DFT results

hexagonal ordered Ba0.125Sr0.125Ca0.75 (space group P-6m2)
functional: r²SCAN
unit cell volume (8 atoms): 380.0 Å³
volume per atom: 47.50 Å³

tetragonal Li6NBr3 (space group I4/m)
functional: PBE
unit cell volume (Z = 2): 360.1 Å³